Simulation summary

1. Hg₄Ra₃Th (space group #123): PBEsol magnetic moment 0.00 μB per formula unit
2. Ga₃U (space group #221): LDA total magnetic moment 0.00 μB per formula unit
3. B₃CVY (space group #55): PBE net magnetic moment 0.00 μB/formula unit
4. MoTa₂Ti (space group #216): r²SCAN+rVV10 magnetic moment per formula unit 0.00 μB
5. Ac3NpO7 (space group Cmcm): r2SCAN magnetic moment 2.00 μB per formula unit
6. AlMo₂N₅ (space group #13): r2SCAN net magnetic moment 0.00 μB/formula unit
7. B₃BeTa₂ (space group #69): r2SCAN magnetic moment 0.00 μB per formula unit
8. Cl₂EuH₆N₂ (space group #12): r²SCAN+rVV10 magnetic moment 7.00 μB per formula unit